Formula, Symmetry, Functional, Remark, Result
Pt₇Ba₃B₂, R3̄m, r2SCAN, -, total magnetic moment 0.00 μB per formula unit
Zr2CrN, R-3m, r2SCAN, another spin order may be lower, total spin moment per formula unit 4.03 μB
Sr2YW2N6, I4/mmm, r2SCAN, -, net magnetic moment 0.00 μB per formula unit
SnIn₃Co₄, R3̄m, r2SCAN, -, net moment per formula unit 3.24 μB
Y2TiPd6, P6/mmm, mBEEF, doubtful; another spin order may be lower, net magnetic moment 1.39 μB/formula unit
Sn₂As₃P, Cm, HSE06, -, total spin moment 0.00 μB/formula unit
Ni₈Co₄Mn, C2/m, PBEsol, -, net moment per formula unit 14.48 μB
AmEuO₄, R3̄m, r2SCAN, -, magnetic moment per formula unit 10.00 μB
RbFeCl3, P63/mmc, HSE06, another spin order may be lower, net magnetic moment per f.u. 4.0 Bohr magnetons
RbFe12Co14Ga4, Cmcm, r2SCAN, the magnetic order is undecided, total spin moment 58.49 μB/formula unit
Sn₂NbTi, P6/mmm, r2SCAN, the magnetic order is undecided, net magnetic moment 0.94 μB/formula unit
Ca3La3Pt4, Amm2, r2SCAN+rVV10, -, net moment 0.00 μB/formula unit
Ru₂ZrSc, Fm3̄m, r2SCAN, -, magnetic moment 0.00 μB per formula unit
MnSi2, Fm-3m, revPBE, another spin order may be lower, net moment per formula unit 1.8 μB
Cs₂TeO₄, P3̄m1, PBE, -, total spin moment 0.00 μB/formula unit
Fe6Al5, C2/m, r2SCAN, -, magnetic moment per formula unit 14.13 μB